DFT results

Y5Ga2B8 in P4/mbm
functional: r2SCAN
resistivity–mean free path product along the worst axis: 34.7 ×10⁻¹⁶ Ω m²

Rh2AuAl in P4/mmm
functional: r2SCAN
resistivity–mean free path product along the worst axis: 15.4 ×10⁻¹⁶ Ω m²

PdPtCuSn in I-4m2
functional: r2SCAN
resistivity–mean free path product along the worst axis: 13.9 ×10⁻¹⁶ Ω m²

TaMo3 in Cmmm
functional: r2SCAN
resistivity–mean free path product along the worst axis: 8.61 ×10⁻¹⁶ Ω m²